Th₃MoN₆ (space group Cmc2₁, No. 36)
functional: hybrid DFT (HSE06)
computed minimum direct energy gap: 3.27 eV
computed Eg^SOC: 3.04 eV
computed Eg^dir (with SOC): 3.23 eV

As₂Te₃(201) [C2/m] with a CdZnTe₂(001) [P-4m2] [zincblende (100)] overlayer
functional: r2SCAN+rVV10
work of separation: 0.23 J/m2
shortest distance across the interface: 2.74 Å
interface dipole potential step ΔV: 0.48 eV

BaCa₂WN₄ (space group Pmn2₁, No. 31)
functional: DFT (r2SCAN)
⟨q_Bader⟩(Ba): 1.41 e
⟨q_Bader⟩(Ca): 1.49 e
⟨q_Bader⟩(W): 2.38 e
⟨q_Bader⟩(N): -1.69 e

MgSc2Se (space group R-3m)
functional: DFT (r2SCAN)
E_f: -0.86 eV/atom

C14H11LiO4 (space group P-1), O vacancy, site 2i at 0.34 0.66 1.0, in equilibrium with the phases into which the crystal would decompose
functional: r2SCAN+rVV10 with HSE06 band edges
remark: further charges may be stable
energy of formation for net charge 0 with the electron chemical potential at the VBM: 0.66 eV

amorphous Si₂₀.₇B₁₀.₉Ti₃.₅O₆₄.₉
functional: r2SCAN+rVV10
remark: a learned potential made the glass; the cells have voids
longitudinal sound velocity: 4.92 km s⁻¹
transverse sound speed cT: 2.90 km s⁻¹

ZrAgAl (space group Pnma, No. 62)
functional: DFT (r2SCAN)
⟨q_Bader⟩(Zr): 1.28 e
⟨q_Bader⟩(Ag): -1.43 e
⟨q_Bader⟩(Al): 0.15 e

Ba3Mn2ScO9 (space group P63/mmc), at 300 K
functional: r2SCAN+U
lattice thermal conductivity along the a axis: 3.7 W m-1 K-1
lattice contribution to the b-axis thermal conductivity: 3.7 W m-1 K-1
lattice thermal conductivity κl in the c direction: 4.2 W m-1 K-1

Gd3YO6 (space group R-3)
functional: derived from displacements and Berry phases for the dielectric response (r2SCAN)
lowest IR-active phonon frequency: 217 1/cm

Sr2Pt2Ga (space group C2/c)
functional: DFT (r2SCAN)
E_f: -0.95 eV/atom

CsInH (space group R-3m, No. 166)
functional: r2SCAN+rVV10
volume-specific absorption cross-section σ_abs/V of a small sphere in H₂O (400–700 nm): 19 μm²/μm³
volume-specific absorption cross-section σ_abs/V of a small sphere in H₂O (700–1350 nm): 5.3 μm²/μm³

CaSb₂S₄ (space group Pnma, No. 62)
functional: r2SCAN+rVV10
magnetic moment: 0.00 Bohr magnetons per atom